Calculated properties

Calculations on Ca2 Ni1 O6 W1 in Fm-3m with the spin-polarised Bethe-Salpeter equation (on G0W0's levels from HSE06) yield a lowest d-d exciton energy (BSE) of 1.71 eV.